First-principles data

SrPdZnGa [No. 8] / vdW-DF2 / unit cell volume (Z = 2) 200.7 Å³ / volume per atom 25.08 Å³
AgCuAl2Te4 [No. 121] / GAM / cell volume V (16 atoms) 502.1 Å³ / volume per atom 31.38 Å³
CuFe4AlS8 [R3m] / r²SCAN / unit-cell volume (hexagonal axes) 735.4 Å³ / number of formula units Z 3
scheelite-type scandium orthovanadate / DFT-LDA / conventional cell volume (Z = 4) 238.4 Å³